formula & symmetry & case & functional & remark & result \\
\hline
Fe6 In2 Pb3 Sn1 & Imm2, No. 44 & at 9 GPa & PBEsol+DMFT & not the ground state & electronic heat capacity coefficient γ 427.6 mJ/(mol K²) \\
In3 Mg3 Sn2 & Pmmm, No. 47 & - & r²SCAN & - & energy above hull 83 meV/atom; cohesive energy 2.42 eV/atom; states at Fermi level 0.38 per eV per atom; unenhanced Sommerfeld coefficient 7.28 mJ/(mol K²); density 5.67 g/cm³; formation energy with spin-orbit coupling -0.063 eV/atom \\
Al4 B2 Co1 O10 & P21/c, No. 14 & - & r2SCAN+U & - & isochoric heat capacity (50 K) 8 J/(mol K); isochoric heat capacity (100 K) 53 J/(mol K); isochoric heat capacity (200 K) 168 J/(mol K); isochoric heat capacity (298 K) 253 J/(mol K); isochoric heat capacity (600 K) 362 J/(mol K); isochoric heat capacity (1000 K) 400 J/(mol K) \\
BaAg2InTe4 & I-42m & - & r2SCAN+rVV10 & - & energy above hull 55 meV/atom; cohesive energy 3.32 eV/atom; states at Fermi level 0.43 per eV per atom; unenhanced Sommerfeld coefficient 8.00 mJ/(mol K²); density 6.26 g/cm³; formation energy with spin-orbit coupling -0.665 eV/atom \\